Simulation summary

compound, space group, method, one-shot GW gap E_g to which the spectrum is adjusted [eV], calculated G₀W₀ quasiparticle band gap [eV]
ordered Mg0.75Zn0.25Te, #215, G0W0 from r²SCAN, 3.49, 3.49